First-principles data

Sr4Mg2PdGe3 in Immm by DFT (r2SCAN) → unit-cell volume 1096 Å³, number of atoms in the cell 40, volume per atom 27.39 Å³
EuPdPtAs2 in P4/nmm by DFT-PBE → cell volume V (10 atoms) 199.1 Å³
CaV2O5 in Pmmn by r2SCAN+U+rVV10 → unit cell volume (16 atoms) 196.0 Å³, volume per atom 12.25 Å³
Zr2Co in I4/mmm by LAK → unit cell volume 119.7 Å³, number of atoms in the cell 6
TaNb3N4 in P-6m2 by DFT-PBEsol → cell volume 83.48 Å³, number of formula units Z 1
monoclinic indium monoselenide by optB88-vdW → unit cell volume 224.0 Å³, number of formula units Z 4
CaBiI in Fmmm by MACE-MPA-0 (machine-learned potential) → volume of the conventional unit cell 861.8 Å³, number of atoms in the cell 24
niobium phosphide in P-6m2 by PET-OMAD-S (machine-learned potential) → cell volume V (Z = 1) 31.07 Å³
LiCuN in Pmn21 by DFT-PBEsol → volume of the conventional unit cell 62.14 Å³, number of formula units Z 2, volume per atom 10.36 Å³
NbMoRu in P4/nmm by HSE12s → unit-cell volume (Z = 2) 93.53 Å³
NaZr3N4 in R-3m by DFT (r2SCAN) → unit-cell volume (hexagonal axes, 24 atoms) 304.8 Å³
ordered W0.8Mo0.2N in Cm by DFT (r2SCAN) → unit-cell volume 204.8 Å³, number of atoms in the cell 20
Ti2CoNiGe2 in Pmc2_1 by PET-OMat-S (machine-learned potential) → volume of the conventional unit cell 167.2 Å³, number of formula units Z 2, volume per atom 13.93 Å³
CaAu2In in P63/mmc by SevenNet-l3i5 (machine-learned potential) → volume of the unit cell (Z = 2) 185.0 Å³, volume per atom 23.13 Å³
cobalt carbodiimide in P6_3/mmc by DFT (r2SCAN) → unit cell volume 70.73 Å³, number of atoms in the cell 8, volume per atom 8.842 Å³
PaNSe in P4/nmm by DFT (r2SCAN) → cell volume V 106.4 Å³, number of atoms in the cell 6